Calculated properties

crystal, space group, method, remark, undoped conductivity over relaxation time (300 K) [×10¹⁸ per Ω m s], undoped conductivity over relaxation time (600 K) [×10¹⁸ per Ω m s], undoped conductivity over relaxation time (900 K) [×10¹⁸ per Ω m s]
HfSe2, R-3m, r2SCAN + SOC, "The undoped crystal's own electrons and holes change the coefficient by 10 μV/K or more up to 10¹⁸ per cm³ at 600 K and up to 10¹⁹ at 900 K, and the second set's often at heavier doping and lower temperature too. Those values hang on the gap, and on giving electrons and holes the same relaxation time. r2SCAN usually makes a gap too narrow. HSE06 gives these bands a gap of 0.83 eV", 0.00010, 0.049, 0.51